Task: estimate the DFT-r2SCAN result for Cs2RbGaF6 (space group Fm-3m).
Answer: calculated minimum direct band gap 7.20 eV

Q: What does PBE+D3(BJ) give for Bi4O3S3 (space group C2)?
A: The mass density is 7.845 g/cc, the mean distance to the closest neighbouring atom is 2.373 Å, the unit cell dimension a is 11.82 Å, the cell parameter along the b axis is 3.774 Å, the unit-cell parameter c is 10.96 Å and the interaxial angle β in the conventional cell is 122.0 °.

Task: estimate the DFT-PBEsol result for Rb2SiF6 (space group Fm-3m).
Answer: bulk modulus 21 GPa

Q: What does r2SCAN+rVV10 give for Cs3Sn2Br9 (space group P-3m1)?
A: The mass density is 4.45 g/cc, the energy above the convex hull of competing phases is 10 meV/atom and the cohesive energy per atom is 3.03 eV/atom.